HSE06+D3 gives Ga₁₅SbS₁₆ in P3m1 a calculated Eg of 0.1 eV.

HSE06 gives C28H28CuN2O8 in P-1 a highest Cu on-site moment magnitude within atom-centered spheres of 0.74 μB.

rVV10 gives C₃₀H₁₈ in P2₁/c (P = 4 GPa) an electron band mass of 1.52 m_0.

r2SCAN gives Hf₆RuAs₂ in P6̄2m an electronic density of states at the Fermi level N(EF) of 0.73 per eV per atom.

r2SCAN predicts that SrCa₂Ag₉ in R3̄m has an electronic density of states at the Fermi level N(EF) of 0.32 per eV per atom.

PBEsol gives hexagonal MnCoGe in P63/mmc (+0.8% biaxial strain in the (10-10) plane) a mean atomic volume of 12 Å3/atom.

r2SCAN gives BaCu₉Ge₄ in I4/mcm a real part of the dielectric constant at a wavelength of 633 nm of -6.5 and a dielectric loss factor ε″ at 633 nm wavelength of 30.

r2SCAN0 gives AlTa₂O₆ in P4₂/mnm a formation enthalpy of -3.1 eV/atom.